Formula; Space group; Method; Remark; Energy of formation [eV per atom]; experimental value
Br2F2PdRb2; Pmm2, No. 25; PBEsol; -; -1.71; -
Ag2O2Pd; Immm, No. 71; rVV10; -; -0.32; -
KNaNdO5Ta; P4/nmm, No. 129; r²SCAN; -; -2.97; -
AlLaLi2Te4; P2/m, No. 10; r²SCAN; -; -1.08; -
ferberite (FeO4W); -; r2SCAN+rVV10; -; -2.09; formation enthalpy -276 kcal/mol, or -1.99 eV/atom (298 K)
Hf2Ni2P3; C2/m, No. 12; r²SCAN; -; -1.06; -
Rb2TbSbTe4; P2/m; r2SCAN+rVV10; -; -1.13; -
BaCl8Pu2; P-1, No. 2; r2SCAN+rVV10; -; -2.64; -
ErRb2Se4Tm; P2/m, No. 10; r2SCAN+rVV10; -; -2.03; -
La6P3OS2; C2/m; r2SCAN+rVV10; -; -2.22; -
AlNb15; Pm-3m, No. 221; MACE-MPA-0 (machine-learned potential); -; -0.04; -
CoNb2Ru5; Pmmm, No. 47; PET-OMat-S (machine-learned potential); -; -0.10; -
OS2Se3Sn4Te2; Pm, No. 6; LDA; doubtful: it includes the strain energy of another functional's geometry; -0.38; -
Al4Ga2P3Sb3; P-4m2, No. 115; SOGGA; -; -0.17; -
O7SU3; Pm, No. 6; r2SCAN+U; -; -3.06; -
GdNbO4; I41/amd, No. 141; r²SCAN; -; -3.30; -